Simulation summary

Formula  Symmetry  Case  Theory  Remark  Result
NbW2Ir3  P4/mmm  -  vdW-DF3-opt2  -  density of states within about 0.2 eV of the Fermi level 0.628 states/eV per atom
TaWN (1 0 0)  P4/nmm  7.7 Å film  HSE12s  doubtful  density of states within about 0.2 eV of the Fermi level 0.484 states/eV per atom
Cu3AlNi2  P3m1  -  HISS  -  density of states within about 0.2 eV of the Fermi level 0.266 states/eV per atom; spin polarisation near the Fermi level -6.08 %; largest spin moment on one atom 1.273 μB
Sc6In2N  Fm-3m  -  rSCAN  -  density of states within about 0.2 eV of the Fermi level 0.984 states/eV per atom
RhO2 (0 0 1)  Pa-3  14.4 Å film  r2SCAN+D3(BJ)-ATM  -  density of states within about 0.2 eV of the Fermi level 0.825 states/eV per atom
SrMn2Sb2  I4/mmm  at 0.5 GPa  GGA-PBEsol  -  density of states within about 0.2 eV of the Fermi level 0.233 states/eV per atom; largest spin moment on one atom 3.477 μB
BaCu2P2  I4/mmm  -  HSE  -  density of states within about 0.2 eV of the Fermi level 0.422 states/eV per atom
L12 ZrIr3  Pm-3m  at 2 GPa  HSE  -  density of states within about 0.2 eV of the Fermi level 0.473 states/eV per atom; mean Fermi velocity 6.464 10⁵ m/s; shear modulus (Hill average) 195.6 GPa; Young's modulus (Hill average) 485.2 GPa; elastic constant C11 502.0 GPa; elastic constant C12 215.5 GPa
Y6RuGa2 (10-10)  P-62m  6.7 Å film  HSE  -  density of states within about 0.2 eV of the Fermi level 0.862 states/eV per atom
ScAgSn2  P4/mmm  -  rMS-RPBEl  -  density of states within about 0.2 eV of the Fermi level 0.484 states/eV per atom
Ti3RuCN3  Pmm2  -  GGA-PBEsol  -  density of states within about 0.2 eV of the Fermi level 0.323 states/eV per atom; shear modulus (Hill average) 109.8 GPa; Young's modulus (Hill average) 292.0 GPa; Poisson's ratio (Hill average) 0.330; longitudinal speed of sound in a polycrystal 8.161 km/s; transverse speed of sound in a polycrystal 4.114 km/s
Mo4Cu3  Fmmm  +3.6% uniaxial strain along [001], other dimensions held  r²SCAN  -  density of states within about 0.2 eV of the Fermi level 0.632 states/eV per atom; uniaxial stress, positive in tension 9.345 GPa
BaLaCuO4  I4mm  +3% biaxial strain in the (001) plane, other dimensions held  LDA  -  density of states within about 0.2 eV of the Fermi level 0.271 states/eV per atom
Zr2IrNi3  R-3m  -  HSE  -  density of states within about 0.2 eV of the Fermi level 0.561 states/eV per atom; shear modulus (Hill average) 84.63 GPa; Young's modulus (Hill average) 222.5 GPa; elastic constant C11 325.2 GPa; elastic constant C12 147.1 GPa; elastic constant C13 147.1 GPa
Zn3GaAl  P6_3mc  -  HSE  doubtful: the k-mesh, or the interpolation on it, may be too coarse  density of states within about 0.2 eV of the Fermi level 0.255 states/eV per atom
CaZn3In  I4mm  -  r²SCAN  -  density of states within about 0.2 eV of the Fermi level 0.402 states/eV per atom
Nb2SiC  P6_3/mmc  -  OFR2  -  density of states within about 0.2 eV of the Fermi level 0.343 states/eV per atom
Ru4RhAl5  -  film, in (110) orientation,, about 9 Å thick ({310} on the underlying cubic axes)  GGA-PBEsol  -  density of states within about 0.2 eV of the Fermi level 0.861 states/eV per atom
TiTaWAg  P4mm  -  N12-SX  -  density of states within about 0.2 eV of the Fermi level 0.701 states/eV per atom; mean Fermi velocity 4.584 10⁵ m/s
V2IrTe6  C2/m  -  HSE  -  density of states within about 0.2 eV of the Fermi level 0.236 states/eV per atom; spin polarisation near the Fermi level 15.25 %; largest spin moment on one atom 2.218 μB
Ba2CoLiN  P4/mmm  on the lattice of Ba2CoAgN  LDA  -  density of states within about 0.2 eV of the Fermi level 0.540 states/eV per atom; largest spin moment on one atom 0.000 μB
IrPt2Al3  Cmmm  -  GGA-PBEsol  -  density of states within about 0.2 eV of the Fermi level 0.340 states/eV per atom; Drude plasma energy (mean over directions) 6.440 eV; resistivity times mean free path, ρλ (mean over directions) 10.15 10⁻¹⁶ Ω m²
ZrHfNbN3  P3m1  -  rev-vdW-DF2  -  density of states within about 0.2 eV of the Fermi level 0.346 states/eV per atom
BaAl4  I4/mmm  +1.5% biaxial strain in the (001) plane  LDA  -  density of states within about 0.2 eV of the Fermi level 0.311 states/eV per atom
WN  P6_3/mmc  -  r²SCAN  -  density of states within about 0.2 eV of the Fermi level 0.386 states/eV per atom; mean Fermi velocity 8.259 10⁵ m/s; Drude plasma energy (mean over directions) 8.759 eV; Drude plasma energy (in the basal plane) 9.562 eV; Drude plasma energy (along c) 6.875 eV; resistivity times mean free path, ρλ (mean over directions) 5.852 10⁻¹⁶ Ω m²
MnGa2Al6  P-62m  +2% uniaxial strain along [0001], other dimensions held  HSE  doubtful  density of states within about 0.2 eV of the Fermi level 0.266 states/eV per atom
Pd4Cu3Pb  I4/mmm  -  r²SCAN  -  density of states within about 0.2 eV of the Fermi level 0.313 states/eV per atom
Nb2VSe4  C2/m  (010) surface, 8.6 Å film  GGA-PBEsol  not the ground state  density of states within about 0.2 eV of the Fermi level 0.593 states/eV per atom; spin polarisation near the Fermi level 42.94 %; largest spin moment on one atom 1.899 μB
NbPt3  I4/mmm  -  vdW-DF3-opt1  -  density of states within about 0.2 eV of the Fermi level 0.529 states/eV per atom; mean Fermi velocity 4.575 10⁵ m/s
HfAgZn2  F-43m  -  r²SCAN  -  density of states within about 0.2 eV of the Fermi level 0.328 states/eV per atom; mean Fermi velocity 7.346 10⁵ m/s; Drude plasma energy (mean over directions) 5.521 eV; resistivity times mean free path, ρλ (mean over directions) 12.55 10⁻¹⁶ Ω m²
L12 NbCo3  Pm-3m  +0.8% uniaxial strain along [001]  GGA-PBEsol  -  density of states within about 0.2 eV of the Fermi level 0.945 states/eV per atom; mean Fermi velocity 2.682 10⁵ m/s; energy relative to the unstrained cell 0.643 meV/atom; uniaxial stress, positive in tension 2.242 GPa
Mo4Rh3Pt  Fmm2  -  rev-vdW-DF2  -  density of states within about 0.2 eV of the Fermi level 0.626 states/eV per atom